DFT results

We ran DFT-r2SCAN on melt-quenched amorphous Zn33.6In13.1O53.3 (remark: a learned potential made the glass) and found that its static k value is 13.992. We ran DFT-r2SCAN on melt-quenched amorphous Sn16.5Ga13.6In6.6O63.3 (remark: a learned potential made the glass) and found that its static k value is 13.784. We ran DFT-r2SCAN on melt-quenched amorphous Hf13.1Sr8.6Zr8.2Al7.5O62.5 (remark: a learned potential made the glass) and found that its static k value is 15.724. We ran DFT-r2SCAN on melt-quenched amorphous Si–B–Mg–O–N (20.2 at.% Si, 14.4 at.% B, 4.3 at.% Mg, 50.7 at.% O and 10.4 at.% N) (remark: a learned potential made the glass) and found that its static k value is 4.812.